Within PET-OMat-S (machine-learned potential), BaSr3Al8 (space group P3m1) is found to have a formation energy of -0.25 eV/atom. Within r2SCAN+rVV10, Ag2CdSiTe2Se2 (space group C2) is found to have a formation energy of -0.29 eV/atom. ZnAl2GeO6 (space group P-3m1) was studied in BEEF-vdW, where its formation energy equals -2.16 eV/atom. W2TaSi6 (space group Fmmm) was studied in DFT-r2SCAN, where its formation energy equals -0.33 eV/atom. Within DFT-r2SCAN, HfNi2Al5 (space group I4/mmm) is found to have a formation energy of -0.58 eV/atom. Hg3STeSe (space group P21) was studied in PET-MAD-S 1.6 (machine-learned potential), where its formation energy equals -0.22 eV/atom. Within r2SCAN+rVV10, HfTa2Se4S2 (space group Pm) is found to have a formation energy of -1.15 eV/atom. AsSeBr (space group P21/m) was studied in r2SCAN+rVV10, where its formation energy equals -0.29 eV/atom.